DFT results

rubidium copper manganese chloride (RbCuMn2Cl8) in P-3 | r2SCAN+U+rVV10 | magnetic moment 0.67 μB/atom
CsCeSnSe3 in P21/m | r2SCAN+rVV10 | magnetic moment 0.17 μB/atom
PrAgAl3 intermetallic in I4mm | HSEsol | magnetic moment 0.41 μB/atom
magnesium molybdenum nitride (MgMoN2) in P6_3/mmc | r2SCAN | magnetic moment 0.00 μB/atom
Zr8CoPd8Pb7Bi in R3m | r2SCAN (remark: the magnetic order is undecided) | magnetic moment 0.08 μB/atom
lithium bismuth ruthenium oxide (LiBi2RuO6) in P2_1/c | r2SCAN | magnetic moment 0.00 μB/atom
In2Se2S in Cc | r2SCAN+rVV10 | magnetic moment 0.00 μB/atom
barium nickel technetium oxide (Ba2NiTcO6) in R-3m | r2SCAN+U | magnetic moment 0.30 μB/atom
Fe3Al (triiron aluminide) in Fm-3m, +1.5% strain applied along the [110] axis | HSEsol | magnetic moment 1.99 μB/atom [lab value: unstrained Fe3Al (Fm-3m): saturation moment per atom = 1.3 μB]
Ni2Mn3Fe(PO4)6 in P1 | r2SCAN+U | magnetic moment 0.03 μB/atom
alpha-PbO2-type manganese(II) fluoride | r2SCAN+U | magnetic moment 0.00 μB/atom
thorium osmium telluride (Th5OsTe4) in P4/m | r2SCAN+rVV10 (remark: the magnetic order is undecided) | magnetic moment 0.23 μB/atom
SrMnB2O5 in Pbca | r2SCAN+U | magnetic moment 0.00 μB/atom
bismuth ruthenium iron oxide (Bi2RuFeO6) in P4/mmm | PBEsol | magnetic moment 0.54 μB/atom
YAlTeO6 in P-31c | r2SCAN | magnetic moment 0.00 μB/atom
nickel manganese sulfide (NiMn2S4) in C2/m | r2SCAN | magnetic moment 0.86 μB/atom
barium tungsten nitride (Ba3WN4) in Pbca | r2SCAN | magnetic moment 0.00 μB/atom
GeH3Cl (chlorogermane) in Cmc2_1 | rev-vdW-DF2 | magnetic moment 0.00 μB/atom
samarium copper germanide (SmCu2Ge2) in I4/mmm | HISS (remark: not the ground state) | magnetic moment 1.18 μB/atom
LaBiTc2O10 in Pc | r2SCANh | magnetic moment 0.00 μB/atom
manganese zinc germanide (Mn3ZnGe2) in P6/mmm, keeping the Mn3SnGe2 lattice | HSE03 | magnetic moment 1.64 μB/atom
GeSiTe3 in R3m | r2SCAN+rVV10 | magnetic moment 0.00 μB/atom
MnFe2Ga3 intermetallic in Cmmm | r2SCAN | magnetic moment 0.00 μB/atom
BiInO3 in Pnma | r2SCAN | magnetic moment 0.00 μB/atom
SrFeSi2O6 in C222_1 | r2SCAN+U | magnetic moment 0.00 μB/atom
MnFe3PdNi3 intermetallic in Imm2 | PBEsol | magnetic moment 1.60 μB/atom
scandium cobalt carbide (ScCoC2) in P4/nmm | r2SCAN | magnetic moment 0.00 μB/atom
lithium lead ruthenium chloride (Li2PbRuCl8) in P-1 | r2SCAN+rVV10 | magnetic moment 0.00 μB/atom
molybdenum platinum silicide (MoPt3Si4) in Pnma | r2SCAN | magnetic moment 0.00 μB/atom
Fe2Co2Al7 in C2/m | r2SCAN | magnetic moment 0.46 μB/atom
hexagonal barium vanadium sulfide in P6_3/mmc | r2SCAN | magnetic moment 0.20 μB/atom
olivine-type CaMnGeO4 | r2SCAN+U | magnetic moment 0.00 μB/atom